First-principles data

We ran r2SCAN on Ta$_3$Os$_2$ (space group #139) and found that its magnetic moment is 0.00 μB per formula unit.

When PrRu2P2 (space group I4/mmm) is calculated with HSE06 (remark: other calculations of this phase find no net moment), the magnetic moment is 2.10 μB per formula unit.

When Ti$_2$Si$_2$CrC$_5$ (space group #156) is calculated with PBEsol+SOC (remark: another spin order may be lower), the total spin moment per formula unit is 1.99 μB.

When Fe$_2$Pd$_3$ (space group #139) is calculated with PBE, the magnetic moment is 7.19 μB per formula unit.

When MgAg$_2$ (space group #63) is calculated with r2SCAN, the net moment is 0.00 μB/formula unit.

When HfCoC$_2$ (space group #129) is calculated with r2SCAN, the total spin moment is 0.00 μB per formula unit.

We ran PBE on Ca8GeC (space group Fm-3m) and found that its total magnetic moment is 2.63 μB per formula unit.

When Zr2FeRh (space group Cmmm) is calculated with r2SCAN (remark: another spin order may be lower), the total spin moment per formula unit is 0.94 μB.

We ran r2SCAN+U+rVV10 on RuIrO$_5$ (space group #20) and found that its magnetic moment is 0.00 μB per formula unit.

When VSn$_2$S$_6$ (space group #164) is calculated with r2SCAN+D3(BJ) (remark: another spin order may be lower), the magnetic moment is 1.00 μB per formula unit.

When IrSbP (space group Pc) is calculated with r2SCAN+rVV10, the total magnetic moment is 0.00 μB/formula unit.

We ran PBEsol on Co4NiPtCu2 (space group P2/m) (remark: another spin order may be lower) and found that its total spin moment per formula unit is 7.48 μB.

When titanium aluminide (space group #187) is calculated with SCAN (remark: doubtful; another spin order may be lower), the magnetic moment per formula unit is 0.72 μB.

We ran r2SCAN+rVV10 on NbO(SeO$_3$)F (space group #146) and found that its total spin moment is 0.00 μB/formula unit.

When Lu$_2$ScGa$_5$O$_{12}$ (space group #142) is calculated with r2SCAN, the total magnetic moment per formula unit is 0.00 μB.

When K$_3$ZnH$_5$ (space group #140) is calculated with HSE06, the total magnetic moment is 0.00 μB per formula unit.

We ran r2SCAN on Y$_4$Co$_{19}$Ir (space group #38) and found that its magnetic moment per formula unit is 31.54 μB.

We ran r2SCAN on MgAlO(BO$_3$) (space group #12) and found that its total magnetic moment per formula unit is 0.00 μB.

We ran TASK on RbNdS$_2$ (space group #166) (remark: other calculations of this phase find no net moment) and found that its net magnetic moment is 3.0 μB/formula unit.

When CuScS$_2$ (space group #156) is calculated with r2SCAN, the net moment per formula unit is 0.00 μB.

We ran r2SCAN on Eu$_3$P$_6$O$_6$N$_8$ (space group #147) and found that its net magnetic moment is 21.00 μB per formula unit.

We ran r2SCAN+rVV10 on selenium disulfide (space group #5) and found that its total magnetic moment per formula unit is 0.00 μB.

We ran r2SCAN on Na$_2$TaNbO$_6$ (space group #4) and found that its magnetic moment per formula unit is 0.00 μB.

When FeSi-type chromium monosilicide is calculated with AM05, the total spin moment is 0.00 μB/formula unit.